Computed values

## ZrRhCuZn (F222)
DFT-PBEsol results
unit-cell volume (Z = 4): 237.7 Å³

## TaPd (P4/nmm)
SCAN results
volume of the unit cell (Z = 2): 64.53 Å³
volume per atom: 16.13 Å³

## Cd2AsBr (R3m)
DFT (LDA) results
cell volume V (hexagonal axes): 346.0 Å³
number of formula units Z: 3

## Rb3TaO8 (I-42m)
PBEsol+U results
cell volume: 394.4 Å³
number of formula units Z: 2

## W₂CoPtNi₂ (P4mm)
PET-OMat-S (machine-learned potential) results
conventional cell volume (Z = 1): 79.91 Å³

## Sr₄HfTi₂O₁₀ (Cmcm)
DFT-HSE06 results
volume of the conventional unit cell (Z = 4): 894.9 Å³

## RbLi₄Br₅ (P2₁)
r2SCAN+rVV10 results
volume of the conventional unit cell: 555.6 Å³
number of formula units Z: 2

## Ba₂Fe₂Rh₂SbAs₃ (C2)
MACE-MPA-0 (machine-learned potential) results
volume of the conventional unit cell: 440.1 Å³
number of formula units Z: 2

## La3Ni2 (R-3c)
DFT-r2SCAN results
unit cell volume (hexagonal axes, 30 atoms): 815.1 Å³
volume per atom: 27.17 Å³

## Sr₆AgMg (Fmmm)
MACE-MPA-0 (machine-learned potential) results
volume of the unit cell (32 atoms): 1423 Å³
volume per atom: 44.47 Å³

## chalcopyrite ZnGeSb₂
vdW-DF3-opt2 results
volume of the conventional unit cell (Z = 4): 457.7 Å³

## SrLaPdIn (F-43m)
DFT-PBEsol results
volume of the unit cell (Z = 4): 435.2 Å³

## WRh₅ (P-62m)
DFT-PBEsol results
unit cell volume: 82.58 Å³
number of atoms in the cell: 6

## AgUNbO₆ (P-31c)
DFT-r2SCAN results
unit-cell volume: 257.4 Å³
number of atoms in the cell: 18
volume per atom: 14.30 Å³

## Pb₃HfZr₂S₉ (P3m1)
DFT-PBEsol results
cell volume V (Z = 1): 378.1 Å³
volume per atom: 25.21 Å³

## La₂Pd₂Pt₆Sb (Amm2)
DFT-r2SCAN results
volume of the unit cell (Z = 2): 438.0 Å³

## TiNb2CN2 (Cm)
TM results
cell volume: 128.2 Å³
number of atoms in the cell: 12

## HfFeCd₄ (F-43m)
DFT-r2SCAN results
remark: not the ground state
unit cell volume: 479.8 Å³
number of formula units Z: 4

## Bi₂O₂S (I4/mmm)
DFT-PBEsol results
unit cell volume (10 atoms): 173.3 Å³

## FeB-type TiSi (Pnma)
DFT-HSE06 results
unit cell volume: 116.5 Å³
number of formula units Z: 4

## AuGaCl₄ (C2/m)
MACE-MPA-0+D3(BJ) (machine-learned potential) results
volume of the conventional unit cell (Z = 2): 302.6 Å³

## Ti₃WRu₄ (Pmmm)
PET-MAD-S 1.6 (machine-learned potential) results
volume of the conventional unit cell (8 atoms): 117.7 Å³

## PtCdIn (R-3m)
DFT-r2SCAN results
unit cell volume (hexagonal axes, 18 atoms): 391.7 Å³

## MoCr (Fd-3m)
DFT-r2SCAN results
unit cell volume: 217.0 Å³
number of atoms in the cell: 16